Calculated properties

With DFT (r2SCAN), we obtain for PtAg5 (P4/mmm) an elastic constant (C11) of 190 GPa, an elastic constant (C12) of 73.9 GPa, an elastic constant (C13) of 107 GPa, an elastic constant (C33) of 146 GPa, an elastic constant (C44) of 49.4 GPa and an elastic constant (C66) of 18.6 GPa.

With r2SCAN+U, we obtain for monoclinic double perovskite Lu2NiMnO6 (at 300 K) a lattice thermal conductivity (a) of 6.5 W/(m K), a lattice thermal conductivity (b) of 6.8 W/(m K) and a lattice thermal conductivity (c) of 6.0 W/(m K).

With DD-r2SCANH with spin-orbit coupling, we obtain for PdSeS (P212121) an excess of the least direct gap over the band gap by DD-r2SCANH of 0.72 eV.

Calculations on the lead mercury sulfide Pb3Hg2S5 (R3m) with rev-vdW-DF2 yield a volume of 26.9 Å³ per atom.

Calculations on the (110) surface of calcium platinum phosphide CaPtP (Pmc21) (3.8 Å film) with HISS yield a surface electron affinity of 1.82 eV.

Calculations on Hf3SbS8 (R-3m) with r2SCAN+rVV10 yield a states at Fermi level with spin-orbit coupling of 0.14 per eV per atom.

With derived from VASP (r2SCAN) and from the RPA on the volume (on r2SCAN's orbitals), we obtain for the scandium silver germanide ScAgGe (P-62m) a shrinkage by the RPA of 1.4 %.

Calculations on Ti4AsSe5 (C2/m) with DFT (r2SCAN) yield a calculated band gap of 0.00 eV.